Simulation summary

Formula & Symmetry & Case & Functional & Remark & Result \\
\hline
triclinic CF$_{6}$NS$_{3}$Sb & P$\bar{1}$ & 121Sb Mössbauer parameters & r2SCAN+rVV10 & - & antimony isomer shift referenced to InSb 9.92 mm/s; signed quadrupole coupling constant (QCC) of Sb -1.29 mm/s; antimony electric field gradient (V$_{zz}$) 2.94 ×10²¹ V/m²; asymmetry parameter η of the Sb EFG tensor 0.74 \\
monoclinic Cd$_{2}$K$_{2}$SnTe$_{4}$ & C2/m & - & r2SCAN+rVV10 shifted to the HSE06 gap & - & theoretical absorption onset energy minus bandgap 0.63 eV; absorption threshold for vertical transitions at α = 10 μm⁻¹ 2.53 eV; 589 nm absorption coefficient due to k-conserving transitions 1.2 per μm; theoretical maximum power conversion efficiency of a 0.5 μm thick solar cell from direct absorption 16.1 % \\
orthorhombic Pd$_{3}$Rb$_{2}$S$_{4}$ & Fddd & - & r2SCAN & - & electron–LO-phonon coupling constant α$_{e}$ 2.45; electron polaron binding energy E$_{p}$ 32 meV; polaronic electron mass 2.0 mₑ; mean polar LO phonon energy 13 meV \\
rhombohedral LaMoN$_{3}$ & R3c & - & r2SCAN & without LO-TO splitting & highest phonon wavenumber at q = 0 (without LO–TO splitting) 942 cm-1 \\
tetragonal AgCuZr$_{2}$ & P4mm & - & PBEsol & - & lowest q = 0 optical phonon frequency ν$_{opt}$ (minus sign if imaginary) 125.0 cm-1 \\
orthorhombic TaW$_{5}$ & Cmmm & -1.2% [001] uniaxial strain & EAM (force field) & - & elastic strain energy 2.720 meV/atom; uniaxial stress (tension positive) -4.457 GPa \\
rhombohedral F$_{2}$Lu$_{2}$OSe & R$\bar{3}$m & (11$\bar{2}$0) in-plane biaxial strain of +1% & PBEsol & without LO-TO splitting & highest phonon wavenumber at q = 0 (without LO–TO splitting) 522 cm-1 \\
GaS/Mo$_{x}$W$_{1-x}$S$_{2}$ (x = 0.75) vdW heterojunction & - & - & r2SCAN+rVV10 with HSE06 band edges & this method failed a lab check: barrier for holes & valence-band offset (Mo$_{0.75}$W$_{0.25}$S$_{2}$ minus GaS) 0.668 eV \\
monoclinic Ag$_{4}$FO & P2/m & - & r2SCAN & - & average QTAIM atomic volume of Ag 16.4 Å3; average QTAIM atomic volume of O 11.2 Å3; average QTAIM atomic volume of F 10.4 Å3 \\
MnSb4O12 & P1 & - & r2SCAN+U & - & Mn-site μ$_{spin}$ magnitude (incl. SOC) 2.55 μ_B \\
1T-ZrSe2 & P-3m1 & Al on Zr's site & DD-RSH-CAM & - & (0/−) thermodynamic transition level above the valence band edge 0.00 eV; (0/−) thermodynamic transition level below the conduction band edge 0.99 eV \\
cubic zinc thioaluminate & Fd$\bar{3}$m & sulfur vacancy defect (VS), under the most favorable growth conditions for the defect & r2SCAN with HSE06 band edges & further charges may be stable & formation energy at the VBM for charge state +2 -2.43 eV; formation energy at the VBM for charge state +1 -0.09 eV; formation energy at the VBM for charge state 0 1.88 eV \\
monoclinic AuGa$_{3}$Mg$_{3}$ & C2/m & - & r2SCAN & - & ΔE$_{f}$ -0.3 eV/atom \\
orthorhombic F$_{4}$KPr & Pnma & T/K = 600 & r2SCAN & - & force from third-order IFCs as % of that from second-order IFCs at classical thermal displacements 28; percentage share of four-phonon interactions in the scattering of heat-conducting phonons 14; wave-like tunneling share of κ$_{L}$ in percent 30 \\
tetragonal NbZr$_{2}$ & P4/nmm & - & r2SCAN & - & V/N 22 Å³/atom \\
NiPt2Cu3 & Pmmm & - & r2SCAN & - & lowest q = 0 optical phonon frequency ν$_{opt}$ (minus sign if imaginary) -98.03 cm-1 \\